Computed values

cubic CoGeMgRh [F-43m]; r²SCAN; energy above hull (E_hull): 126 meV per atom; cohesive energy E_c: 4.27 eV/atom; DOS at the Fermi level: 0.23 per eV per atom; band-structure Sommerfeld coefficient γ_band: 2.16 mJ/(mol K²); crystallographic density D_x: 8.09 g/cc
cubic CrGaRhRu [F-43m]; r²SCAN; energy above hull (E_hull): 0.0 meV per atom; cohesive energy E_c: 4.92 eV/atom; DOS at the Fermi level: 0.02 per eV per atom; band-structure Sommerfeld coefficient γ_band: 0.24 mJ/(mol K²); crystallographic density D_x: 10.12 g/cc